DFT results

Task: estimate the DFT (r2SCAN) result for Pb2Tm6MnS14 (space group #143) (remark: 4f moments left out; the magnetic order is undecided).
Answer: max. atomic moment 4.22 μ_B, magnetization 0.12 T and E(lowest non-FM order) − E(FM) -3 meV per magnetic atom

Task: estimate the DFT (r2SCAN) result for Zr7Fe22 (space group #225).
Answer: max. atomic moment 2.63 μ_B, magnetization 1.29 T, unsigned degree of spin polarisation at E_F 20 % and E(lowest non-FM order) − E(FM) 247 meV per magnetic atom

Task: estimate the r2SCAN+U result for Cu3Mg2OsO6 (space group #12).
Answer: max. atomic moment 1.39 μ_B, magnetization 0.00 T and E(lowest non-FM order) − E(FM) -21.9 meV per magnetic atom

Q: What does DFT (r2SCAN) give for Hf2NbMn8Al (space group #156)?
A: The max. atomic moment is 3.84 μ_B, the magnetization is 0.33 T, the unsigned degree of spin polarisation at E_F is 2 % and the E(lowest non-FM order) − E(FM) is -202 meV per magnetic atom.

Task: estimate the DFT (r2SCAN) result for Li2Ba2Tl (space group #15).
Answer: max. atomic moment 0.11 μ_B, magnetization 0.06 T and unsigned degree of spin polarisation at E_F 92 %

Q: What does DFT (r2SCAN) give for B2 MnNi (space group Pm-3m)?
A: The max. atomic moment is 3.78 μ_B, the magnetization is 2.249 T, the unsigned degree of spin polarisation at E_F is 39 % and the E(lowest non-FM order) − E(FM) is 139 meV per magnetic atom.

Q: What does DFT (r2SCAN) give for Hf4CuAu3 (space group #25) (remark: the magnetic order is undecided)?
A: The max. atomic moment is 0.32 μ_B, the magnetization is 0.18 T, the unsigned degree of spin polarisation at E_F is 54 % and the E(lowest non-FM order) − E(FM) is 3 meV per magnetic atom.

Q: What does DFT (r2SCAN) give for AgGaCr4S8 (space group #216)?
A: The max. atomic moment is 2.74 μ_B, the magnetization is 0.00 T and the E(lowest non-FM order) − E(FM) is -4 meV per magnetic atom.

Q: What does r2SCANh give for AlVO3 (space group #161)?
A: The max. atomic moment is 1.55 μ_B, the magnetization is 0.50 T and the E(lowest non-FM order) − E(FM) is 6 meV per magnetic atom.

Q: What does DFT (r2SCAN) give for Bi4RuNb11O36 (space group #2)?
A: The max. atomic moment is 1.46 μ_B, the magnetization is 0.00 T and the E(lowest non-FM order) − E(FM) is -12 meV per magnetic atom.

Q: What does r2SCAN+U give for HfV2O6 (space group C2/m)?
A: The max. atomic moment is 0.73 μ_B, the magnetization is 0.00 T and the E(lowest non-FM order) − E(FM) is -0.7 meV per magnetic atom.

Q: What does DFT (r2SCAN) give for Sr7Ga16CrTe16Se16 (space group P2) (remark: the magnetic order is undecided)?
A: The max. atomic moment is 3.68 μ_B, the magnetization is 0.03 T and the E(lowest non-FM order) − E(FM) is 0.0 meV per magnetic atom.

Task: estimate the DFT (r2SCAN) result for CoInSn2 (space group #74).
Answer: max. atomic moment 1.07 μ_B, magnetization 0.00 T, unsigned degree of spin polarisation at E_F 0.00 % and E(lowest non-FM order) − E(FM) -14 meV per magnetic atom

Q: What does r2SCAN+rVV10 give for FeSc2RuTe6 (space group Pm)?
A: The max. atomic moment is 3.35 μ_B, the magnetization is 0.00 T, the unsigned degree of spin polarisation at E_F is 13 % and the E(lowest non-FM order) − E(FM) is -30 meV per magnetic atom.

Q: What does r2SCAN+rVV10 give for CoAu2Mo2Te5 (space group #11) (remark: the magnetic order is undecided)?
A: The max. atomic moment is 1.83 μ_B, the magnetization is 0.04 T, the unsigned degree of spin polarisation at E_F is 1 % and the E(lowest non-FM order) − E(FM) is 4 meV per magnetic atom.

Q: What does DFT (r2SCAN) give for MnFe2Co3 (space group #164)?
A: The max. atomic moment is 3.26 μ_B, the magnetization is 2.36 T, the unsigned degree of spin polarisation at E_F is 78 % and the E(lowest non-FM order) − E(FM) is 210 meV per magnetic atom.

Q: What does r2SCAN+U give for Y2Mo2O7 (space group #88)?
A: The max. atomic moment is 1.15 μ_B, the magnetization is 0.34 T and the E(lowest non-FM order) − E(FM) is 9.6 meV per magnetic atom.

Task: estimate the DFT (r2SCAN) result for Nb15Si4N21 (space group #156).
Answer: max. atomic moment 0.12 μ_B, magnetization 0.02 T and unsigned degree of spin polarisation at E_F 15 %

Task: estimate the DFT (r2SCAN) result for VN (vanadium mononitride) (space group #139).
Answer: max. atomic moment 1.05 μ_B, magnetization 0.00 T, unsigned degree of spin polarisation at E_F 0.00 % and E(lowest non-FM order) − E(FM) -94 meV per magnetic atom

Task: estimate the DFT (r2SCAN) result for NaCaLa2Rh4O12 (space group #6).
Answer: max. atomic moment 0.39 μ_B, magnetization 0.15 T, unsigned degree of spin polarisation at E_F 100 % and E(lowest non-FM order) − E(FM) 13 meV per magnetic atom

Q: What does DFT (r2SCAN) give for Ni7Si (space group #225)?
A: The max. atomic moment is 0.87 μ_B, the magnetization is 0.51 T, the unsigned degree of spin polarisation at E_F is 64 % and the E(lowest non-FM order) − E(FM) is 32 meV per magnetic atom.

Task: estimate the DFT (r2SCAN) result for Co2Ni (space group #164).
Answer: max. atomic moment 1.92 μ_B, magnetization 1.57 T, unsigned degree of spin polarisation at E_F 68 % and E(lowest non-FM order) − E(FM) 57 meV per magnetic atom

Task: estimate the DFT (r2SCAN) result for BaFeSn (space group #129).
Answer: max. atomic moment 3.11 μ_B, magnetization 0.00 T, unsigned degree of spin polarisation at E_F 0.00 % and E(lowest non-FM order) − E(FM) -172 meV per magnetic atom

Task: estimate the DFT (r2SCAN) result for Fe7Ni (space group #229).
Answer: max. atomic moment 2.88 μ_B, magnetization 2.48 T, unsigned degree of spin polarisation at E_F 14 % and E(lowest non-FM order) − E(FM) 169 meV per magnetic atom

Task: estimate the DFT (r2SCAN) result for Ra3RuO7 (space group #127) (remark: the magnetic order is undecided).
Answer: max. atomic moment 0.15 μ_B, magnetization 0.00 T, unsigned degree of spin polarisation at E_F 90 % and E(lowest non-FM order) − E(FM) 1 meV per magnetic atom

Q: What does DFT (r2SCAN) give for CoNiIr3In2 (space group #6) (remark: the magnetic order is undecided)?
A: The max. atomic moment is 2.09 μ_B, the magnetization is 0.33 T, the unsigned degree of spin polarisation at E_F is 2 % and the E(lowest non-FM order) − E(FM) is 0.0 meV per magnetic atom.

Task: estimate the DFT (r2SCAN) result for FeSiB (space group #63).
Answer: max. atomic moment 2.49 μ_B, magnetization 0.96 T, unsigned degree of spin polarisation at E_F 28 % and E(lowest non-FM order) − E(FM) 86 meV per magnetic atom

Task: estimate the DFT (r2SCAN) result for Ge2IrO6 (space group #31).
Answer: max. atomic moment 0.30 μ_B, magnetization 0.00 T, unsigned degree of spin polarisation at E_F 0.00 % and E(lowest non-FM order) − E(FM) -8 meV per magnetic atom

Q: What does DFT (r2SCAN) give for Y8MnFe4Sc3O24 (space group #9)?
A: The max. atomic moment is 3.88 μ_B, the magnetization is 0.00 T and the E(lowest non-FM order) − E(FM) is -161 meV per magnetic atom.

Task: estimate the DFT (r2SCAN) result for ZnMnO2 (space group #156).
Answer: max. atomic moment 3.87 μ_B, magnetization 0.00 T and E(lowest non-FM order) − E(FM) -165 meV per magnetic atom

Q: What does r2SCANh give for Fe4Mo3O14 (space group #121) (remark: the magnetic order is undecided)?
A: The max. atomic moment is 3.89 μ_B, the magnetization is 0.00 T and the E(lowest non-FM order) − E(FM) is -151 meV per magnetic atom.

Task: estimate the r2SCAN+U+rVV10 result for CsMoBr6 (space group #166) (remark: the magnetic order is undecided).
Answer: max. atomic moment 1.08 μ_B, magnetization 0.04 T and E(lowest non-FM order) − E(FM) 3 meV per magnetic atom